Simulation summary

At the an optimally tuned hybrid (PBE-based, with a spin-orbit correction) level, cubic antiperovskite Ca<sub>3</sub>SbN shows a calculated difference between the minimum direct gap and the fundamental gap with the optimally tuned hybrid functional of 0.00 eV.
At the an optimally tuned hybrid (PBE-based) level, geikielite (TiMgO<sub>3</sub>) (space group No. 148) shows a calculated difference between the minimum direct gap and the fundamental gap with the optimally tuned hybrid functional of 0.02 eV, a short-range HFX fraction α<sub>SR</sub> (tuned) of 25.4 % and a Wannier function spread (tuning orbital) of 1.00 Å².